DFT results

CaBi₂S₂O₂ in Cm, No. 8 by SevenNet-0 (machine-learned potential) (remark: doubtful: the cell and its end members may not have kept one structure) -> ΔH_mix relative to CaBi₂O₄ (C2/m) and CaBi₂S₄ (C2/m) 122.8 meV/atom
In₃Sn(PF₆)₃Cl₂ in P1, No. 1 by HSE06 hybrid DFT -> calculated electronic band gap 4.09 eV
C10H15NO3 in P21 by r2SCAN+rVV10 -> main component V_zz of the EFG tensor at N -7.31 ×10²¹ V/m², N quadrupolar asymmetry parameter η_Q 0.05, absolute value of the nuclear quadrupole coupling constant of nitrogen 3.61 MHz, highest ν_NQR(N) 2.76 MHz
Fe₂IrBe in F4̄3m, No. 216 by r2SCAN meta-GGA -> heat of formation -0.20 eV/atom